DFT results

## YMgRh2 [P4/mmm]
DFT-r2SCAN results
cell volume: 69.28 Å³
number of formula units Z: 1
volume per atom: 17.32 Å³

## Ba2AsF [I-42d]
r2SCAN+rVV10 results
cell volume: 487.4 Å³
number of formula units Z: 4

## RhPtAs [F-43m]
AM05 results
cell volume: 189.7 Å³
number of formula units Z: 4
volume per atom: 15.81 Å³

## K2OsSnH6 [Fm-3m]
DFT-r2SCAN results
cell volume (Z = 4): 510.4 Å³

## geikielite (MgTiO3) [R-3]
DFT-r2SCAN results
cell volume (hexagonal axes): 307.0 Å³
number of formula units Z: 6

## MgGeO3 [Pbca]
DFT-PBEsol results
cell volume (Z = 16): 907.2 Å³

## ZrNbIr2 [Amm2]
PET-OMat-S (machine-learned potential) results
cell volume (Z = 2): 140.2 Å³

## K2Tl3I5 [C2/m]
r2SCAN+rVV10 results
cell volume (40 atoms): 1870 Å³
volume per atom: 46.75 Å³

## ScBeP [I4_1md]
DFT-r2SCAN results
cell volume (12 atoms): 165.1 Å³
volume per atom: 13.76 Å³

## Zr4Zn2O [Fd-3m]
DFT-r2SCAN results
cell volume: 1922 Å³
number of atoms in the cell: 112

## Bi2ThSe5 [P-3m1]
r2SCAN+rVV10 results
cell volume (Z = 1): 248.2 Å³
volume per atom: 31.03 Å³

## Rb2CuVCl6 [C2/m]
r2SCAN+rVV10 results
cell volume: 974.4 Å³
number of atoms in the cell: 40
volume per atom: 24.36 Å³

## perovskite KTaO3
DFT-r2SCAN results
cell volume (5 atoms): 63.80 Å³

## La3YAl2 [Pmc2_1]
DFT-r2SCAN results
cell volume (12 atoms): 359.0 Å³

## Ni5Pt3Al2 [Pm]
r2SCAN+rVV10 results
cell volume: 123.8 Å³
number of atoms in the cell: 10

## Mg8Te7S [P-43m]
HSEsol results
cell volume: 2024 Å³
number of atoms in the cell: 64

## tetragonal Ag2CdI4 [I-42m]
DFT-r2SCAN results
cell volume: 539.7 Å³
number of atoms in the cell: 14

## Hf3NbB8 [P6/mmm]
DFT-PBEsol results
cell volume: 114.7 Å³
number of atoms in the cell: 12

## Sb [Cmce]
r2SCAN+rVV10 results
cell volume: 255.4 Å³
number of atoms in the cell: 8

## TaWMo2 [P2/m]
EAM (force field) results
cell volume: 64.90 Å³
number of atoms in the cell: 4
volume per atom: 16.22 Å³

## Ti6O [P-31m]
r2SCAN-L results
cell volume (7 atoms): 106.7 Å³

## LiMn2IO6 [R3]
r2SCAN+rVV10 results
cell volume (hexagonal axes, 30 atoms): 336.9 Å³

## Rb2AgCl [Cmcm]
DFT-PBEsol results
cell volume (16 atoms): 599.2 Å³

## In7GaSe5S3 [P3m1]
HSE06+D3 results
cell volume: 452.7 Å³
number of formula units Z: 1

## ScIn2Ga3Al6P12 [P1]
DFT (LDA) results
cell volume (24 atoms): 504.6 Å³
volume per atom: 21.03 Å³

## Sb3Se2 [P-421m]
PET-MAD-S 1.6 (machine-learned potential) results
cell volume (Z = 2): 294.2 Å³
volume per atom: 29.42 Å³

## Hg5S2Te3 [Imm2]
N12 results
cell volume (20 atoms): 624.8 Å³

## Cd3Zn2S3Se2 [Imm2]
DFT-r2SCAN results
cell volume: 483.6 Å³
number of formula units Z: 2

## Pd4Tl [I4/m]
DFT-r2SCAN results
cell volume: 161.7 Å³
number of atoms in the cell: 10

## V2Ir [I4/mmm]
DFT-HSE06 results
cell volume (Z = 2): 79.23 Å³

## Sr2AgInP2H2 [Pccm]
DFT-r2SCAN results
cell volume: 314.6 Å³
number of atoms in the cell: 16

## LiSrCuSe2 [Pnma]
r2SCAN+rVV10 results
cell volume: 414.6 Å³
number of atoms in the cell: 20